Within GGA-PBE, GaBPSb in R3m is found to have a unit cell volume (hexagonal axes, Z = 3) of 236.1 Å³ and a volume per atom of 19.68 Å³.